DFT results

According to r²SCAN, melilite-type La2Be2GeO7 (at T = 300 K) has a median mean free path of heat carriers of 86 nm, a median velocity of the phonons responsible for heat conduction of 3.4 km s⁻¹ and a thermal-conductivity-weighted median phonon lifetime of 21 ps.